First-principles data

Within r2SCAN+rVV10, Im-3m W(110) on F-43m BAs(110) is found to have a shortest distance across the interface of 2.16 Å and a dipole potential step across the interface of 0.142 eV. WN(10-12)/bcc W(110), coincidence cell 4 was studied in r2SCAN+rVV10, where its shortest distance across the interface equals 2.60 Å. Ge(111)/Sb2Te2Se(0001) was studied in r2SCAN+rVV10, where its shortest distance across the interface equals 3.39 Å. Within r2SCAN+rVV10, K2S(111)/Si(100), coincidence cell 2 is found to have a shortest distance across the interface of 2.29 Å and a dipole potential step across the interface of -3.18 eV. Within r2SCAN+rVV10, tetragonal MoO2(101)/GeSb2Te4(0001) is found to have a shortest distance across the interface of 2.80 Å. SrPd5(10-10)/AgCd2GaS4(010) was studied in r2SCAN+rVV10, where its shortest distance across the interface equals 2.33 Å and its dipole potential step across the interface equals -0.14 eV. I4/mcm CuAl2(110) on P41212 SiO2(101) was studied in r2SCAN+rVV10, where its shortest distance across the interface equals 1.87 Å and its dipole potential step across the interface equals -2.04 eV. Within r2SCAN+rVV10, Fd-3m LiZn(111) on F-43m ZnS(110) is found to have a shortest distance across the interface of 2.20 Å and a dipole potential step across the interface of -1.68 eV.